DFT results

With r²SCAN+rVV10, we obtain for rhombohedral Ta3NbMoS10 (tantalum niobium molybdenum sulfide) (space group R3m) a distance to the convex hull of 10 meV/atom, a cohesive energy (E_coh) of 5.73 eV per atom, a DOS(E_F) of 0.12 per eV per atom, a γ_bare of 4.2 mJ/(mol K²), a density of 6.04 g/cm3 and an E_form (SOC) of -1.158 eV per atom.
With r2SCAN, we obtain for Au5In2Sb2 (space group P-3m1) a distance to the convex hull of 60 meV/atom, a cohesive energy (E_coh) of 3.09 eV per atom, a DOS(E_F) of 0.38 per eV per atom, a γ_bare of 8.10 mJ/(mol K²), a density of 11.89 g/cm3 and an E_form (SOC) of -0.084 eV per atom.
With r²SCAN+rVV10, we obtain for CaIn2Sb2 (space group P63/mmc) a distance to the convex hull of 0.0 meV/atom, a cohesive energy (E_coh) of 3.19 eV per atom, a DOS(E_F) of 0.03 per eV per atom, a γ_bare of 0.40 mJ/(mol K²), a density of 5.38 g/cm3 and an E_form (SOC) of -0.572 eV per atom.
With r2SCAN, we obtain for hexagonal HfTa2 intermetallic (space group P6_3/mmc) a distance to the convex hull of 70 meV/atom, a cohesive energy (E_coh) of 7.36 eV per atom, a DOS(E_F) of 1.66 per eV per atom, a γ_bare of 11.76 mJ/(mol K²), a density of 15.19 g/cm3 and an E_form (SOC) of 0.062 eV per atom.
With r2SCAN, we obtain for Mn2CuGe2 (space group Pmma) a distance to the convex hull of 52 meV/atom, a cohesive energy (E_coh) of 3.70 eV per atom, a DOS(E_F) of 0.36 per eV per atom, a γ_bare of 4.25 mJ/(mol K²) and a density of 7.31 g/cm3.
With r2SCAN, we obtain for cubic CoIrGa2 intermetallic (space group Fm-3m) a distance to the convex hull of 33 meV/atom, a cohesive energy (E_coh) of 4.73 eV per atom, a DOS(E_F) of 0.25 per eV per atom, a γ_bare of 2.36 mJ/(mol K²), a density of 12.44 g/cm3 and an E_form (SOC) of -0.331 eV per atom.
With r2SCAN, we obtain for monoclinic Y2Fe2Ge2C (space group C2/m) a distance to the convex hull of 0.0 meV/atom, a cohesive energy (E_coh) of 5.29 eV per atom, a DOS(E_F) of 0.29 per eV per atom, a γ_bare of 4.69 mJ/(mol K²) and a density of 6.38 g/cm3.
Calculations on tetragonal Ca2Ir4AlSi3 (calcium iridium aluminum silicide) (space group P-4m2) with r2SCAN yield a distance to the convex hull of 26 meV/atom, a cohesive energy (E_coh) of 6.01 eV per atom, a DOS(E_F) of 0.36 per eV per atom, a γ_bare of 8.5 mJ/(mol K²), a density of 9.42 g/cm3 and an E_form (SOC) of -0.959 eV per atom.
Calculations on tetragonal SrCoAs2 (strontium cobalt arsenide) (space group P4/nmm) with r2SCAN yield a distance to the convex hull of 71 meV/atom, a cohesive energy (E_coh) of 3.75 eV per atom, a DOS(E_F) of 0.48 per eV per atom, a γ_bare of 4.52 mJ/(mol K²) and a density of 5.86 g/cm3.
With r2SCAN, we obtain for tetragonal Ta6WRh intermetallic (space group I4/mmm) a distance to the convex hull of 15 meV/atom, a cohesive energy (E_coh) of 7.84 eV per atom, a DOS(E_F) of 0.58 per eV per atom, a γ_bare of 10.88 mJ/(mol K²), a density of 16.64 g/cm3 and an E_form (SOC) of -0.200 eV per atom.
With r2SCAN, we obtain for rhombohedral Zr2C (zirconium carbide) (space group R-3m) a distance to the convex hull of 25 meV/atom, a cohesive energy (E_coh) of 7.05 eV per atom, a DOS(E_F) of 0.53 per eV per atom, a γ_bare of 3.72 mJ/(mol K²) and a density of 6.21 g/cm3.
With r2SCAN, we obtain for Ba3Mg7Au4 (space group C2/m) a distance to the convex hull of 52 meV/atom, a cohesive energy (E_coh) of 2.74 eV per atom, a DOS(E_F) of 0.61 per eV per atom, a γ_bare of 20.3 mJ/(mol K²), a density of 6.19 g/cm3 and an E_form (SOC) of -0.483 eV per atom.
With r2SCAN, we obtain for Co6Pt12Cu (space group R-3) a distance to the convex hull of 53 meV/atom, a cohesive energy (E_coh) of 5.39 eV per atom, a DOS(E_F) of 0.77 per eV per atom, a γ_bare of 34.6 mJ/(mol K²), a density of 17.22 g/cm3 and an E_form (SOC) of -0.091 eV per atom.
With r²SCAN+rVV10, we obtain for triclinic RbAg2IrBr8 (rubidium silver iridium bromide) (space group P-1) a distance to the convex hull of 47 meV/atom, a cohesive energy (E_coh) of 2.81 eV per atom, a DOS(E_F) of 0.64 per eV per atom, a γ_bare of 18.0 mJ/(mol K²), a density of 5.45 g/cm3 and an E_form (SOC) of -0.601 eV per atom.
Calculations on NiSn2 (space group Fm-3m) with r2SCAN yield a distance to the convex hull of 11 meV/atom, a cohesive energy (E_coh) of 3.85 eV per atom, a DOS(E_F) of 0.37 per eV per atom, a γ_bare of 2.58 mJ/(mol K²), a density of 8.17 g/cm3 and an E_form (SOC) of -0.125 eV per atom.
Calculations on orthorhombic RhPt3Al2 intermetallic (space group Pmc2_1) with r2SCAN yield a distance to the convex hull of 10 meV/atom, a cohesive energy (E_coh) of 5.81 eV per atom, a DOS(E_F) of 0.41 per eV per atom, a γ_bare of 5.82 mJ/(mol K²), a density of 14.35 g/cm3 and an E_form (SOC) of -0.843 eV per atom.
Calculations on monoclinic Zr6As2N (space group C2/m) with r2SCAN yield a distance to the convex hull of 26 meV/atom, a cohesive energy (E_coh) of 6.12 eV per atom, a DOS(E_F) of 0.56 per eV per atom, a γ_bare of 11.97 mJ/(mol K²) and a density of 7.05 g/cm3.
With r2SCAN, we obtain for monoclinic CrCoRu intermetallic (space group P2_1/m) a distance to the convex hull of 181 meV/atom, a cohesive energy (E_coh) of 4.66 eV per atom, a DOS(E_F) of 0.80 per eV per atom, a γ_bare of 5.64 mJ/(mol K²) and a density of 9.43 g/cm3.
Calculations on orthorhombic La3Pd4Sn4 intermetallic (space group Immm) with r2SCAN yield a distance to the convex hull of 35 meV/atom, a cohesive energy (E_coh) of 4.64 eV per atom, a DOS(E_F) of 0.55 per eV per atom, a γ_bare of 14.3 mJ/(mol K²), a density of 8.03 g/cm3 and an E_form (SOC) of -0.892 eV per atom.
Calculations on triclinic Ag4Au7Zn intermetallic (space group P-1) with r2SCAN yield a distance to the convex hull of 66 meV/atom, a cohesive energy (E_coh) of 3.11 eV per atom, a DOS(E_F) of 0.27 per eV per atom, a γ_bare of 7.6 mJ/(mol K²), a density of 14.54 g/cm3 and an E_form (SOC) of -0.035 eV per atom.
With r2SCAN, we obtain for orthorhombic MgIr3 intermetallic (space group Cmmm) a distance to the convex hull of 64 meV/atom, a cohesive energy (E_coh) of 5.99 eV per atom, a DOS(E_F) of 0.76 per eV per atom, a γ_bare of 7.12 mJ/(mol K²), a density of 17.31 g/cm3 and an E_form (SOC) of -0.219 eV per atom.
With r2SCAN, we obtain for tetragonal AmMo2Si2C (space group P4/mmm) a distance to the convex hull of 0.0 meV/atom, a cohesive energy (E_coh) of 5.50 eV per atom, a DOS(E_F) of 0.48 per eV per atom, a γ_bare of 6.72 mJ/(mol K²), a density of 8.81 g/cm3 and an E_form (SOC) of -0.430 eV per atom.
Calculations on 1T-PdSe2 (space group P-3m1) with r²SCAN+rVV10 yield a distance to the convex hull of 0.0 meV/atom, a cohesive energy (E_coh) of 3.61 eV per atom, a DOS(E_F) of 0.39 per eV per atom, a γ_bare of 2.79 mJ/(mol K²) and a density of 7.36 g/cm3. In the lab, PdSe2 (distorted pyrite-type orthorhombic, Pbca) shows a density of 6.77 g/cm³.
Calculations on rhombohedral BaCa2Zn2Ge2 (barium calcium zinc germanide) (space group R-3m) with r2SCAN yield a distance to the convex hull of 122 meV/atom, a cohesive energy (E_coh) of 2.90 eV per atom, a DOS(E_F) of 0.36 per eV per atom, a γ_bare of 5.88 mJ/(mol K²) and a density of 4.68 g/cm3.
With r2SCAN, we obtain for hexagonal Sc6Ru5Al7 intermetallic (space group P6_3/mcm) a distance to the convex hull of 0.0 meV/atom, a cohesive energy (E_coh) of 5.20 eV per atom, a DOS(E_F) of 0.74 per eV per atom, a γ_bare of 31.5 mJ/(mol K²) and a density of 5.31 g/cm3.
Calculations on tetragonal Ta8Fe intermetallic (space group I4/mmm) with r2SCAN yield a distance to the convex hull of 51 meV/atom, a cohesive energy (E_coh) of 7.57 eV per atom, a DOS(E_F) of 1.03 per eV per atom, a γ_bare of 21.78 mJ/(mol K²), a density of 16.07 g/cm3 and an E_form (SOC) of 0.018 eV per atom.
Calculations on cubic Ag12Sb4S13 (space group I-43m) with r2SCAN yield a distance to the convex hull of 36 meV/atom, a cohesive energy (E_coh) of 3.04 eV per atom, a DOS(E_F) of 0.85 per eV per atom, a γ_bare of 58.0 mJ/(mol K²), a density of 5.23 g/cm3 and an E_form (SOC) of -0.171 eV per atom.
With r2SCAN, we obtain for orthorhombic YAg6Sn6 intermetallic (space group Immm) a distance to the convex hull of 104 meV/atom, a cohesive energy (E_coh) of 3.20 eV per atom, a DOS(E_F) of 0.30 per eV per atom, a γ_bare of 9.1 mJ/(mol K²), a density of 8.39 g/cm3 and an E_form (SOC) of -0.048 eV per atom.
With r2SCAN, we obtain for rhombohedral Hf2BSe (space group R-3m) a distance to the convex hull of 55 meV/atom, a cohesive energy (E_coh) of 6.49 eV per atom, a DOS(E_F) of 0.29 per eV per atom, a γ_bare of 2.76 mJ/(mol K²), a density of 10.91 g/cm3 and an E_form (SOC) of -1.127 eV per atom.
Calculations on ZrPd7Au4 (space group P-1) with r2SCAN yield a distance to the convex hull of 22 meV/atom, a cohesive energy (E_coh) of 4.36 eV per atom, a DOS(E_F) of 0.36 per eV per atom, a γ_bare of 10.1 mJ/(mol K²), a density of 13.92 g/cm3 and an E_form (SOC) of -0.362 eV per atom.
With r²SCAN+rVV10, we obtain for orthorhombic SrNiBi3 intermetallic (space group Pmn2_1) a distance to the convex hull of 79 meV/atom, a cohesive energy (E_coh) of 3.26 eV per atom, a DOS(E_F) of 0.51 per eV per atom, a γ_bare of 6.05 mJ/(mol K²), a density of 9.24 g/cm3 and an E_form (SOC) of -0.334 eV per atom.
With r2SCAN, we obtain for La3Ir2O (space group C2/c) a distance to the convex hull of 104 meV/atom, a cohesive energy (E_coh) of 6.29 eV per atom, a DOS(E_F) of 0.43 per eV per atom, a γ_bare of 6.06 mJ/(mol K²), a density of 9.51 g/cm3 and an E_form (SOC) of -1.454 eV per atom.